r²SCAN+rVV10 run on Li2TlB2 (No. 166) finished: conventional cell volume (hexagonal axes, 15 atoms) = 205.8 Å³, volume per atom = 13.72 Å³
DFT (PBE) run on CrNiTe2 (No. 160) finished: volume of the unit cell (hexagonal axes, 12 atoms) = 313.7 Å³
DFT (PBEsol) run on Cd4S2SeTe (No. 160) finished: volume of the unit cell (hexagonal axes, 24 atoms) = 532.4 Å³
rVV10 run on C3S8 (No. 2) finished: unit-cell volume = 449.5 Å³, number of formula units Z = 2
SevenNet-0 (machine-learned potential) run on LaBiLu2O6 (No. 164) finished: unit cell volume = 161.0 Å³, number of formula units Z = 1
DFT (PBEsol) run on Mg3Cd2HgSe6 (No. 156) finished: cell volume = 327.1 Å³, number of formula units Z = 1
PET-OMat-S (machine-learned potential) run on ScAlN2 (No. 141) finished: volume of the conventional unit cell = 162.3 Å³, number of formula units Z = 4
r2SCAN meta-GGA run on alpha-scandium finished: cell volume (2 atoms) = 49.94 Å³